Cmc21 Bi2SiO5(100) on F-43m ZnS(100) by r2SCAN+rVV10 -> work of separation 1.52 J/m², shortest distance across 1.98 Å
Cmc2_1 Ag2GeS3(100)/P6_3mc CdSe(10-10) interface by r2SCAN+rVV10 -> work of separation 0.331 J/m², shortest distance across 2.65 Å, interface dipole 0.00943 eV